When a Sn3Al electrode on ZrO2 is calculated with r²SCAN with HSE06 band edges (remark: a learned potential made the glass; doubtful), the p-type barrier height is 4.132 eV. We ran r²SCAN+rVV10 with HSE06 band edges on monolayer Bi2Se3 on Ni(100) (remark: the sheet didn't stay whole; this method failed a lab check: a barrier's change between two contacts, against spectra) and found that its p-type barrier height is 1.51 eV. We ran r²SCAN with HSE06 band edges on crystalline W3AlN4 on amorphous HfO2 (remark: a learned potential made the glass; doubtful) and found that its p-type barrier height is 3.922 eV. We ran r²SCAN with HSE06 band edges on a crystalline NbWC2 electrode on HfO2 (remark: a learned potential made the glass; doubtful) and found that its p-type barrier height is 3.86 eV.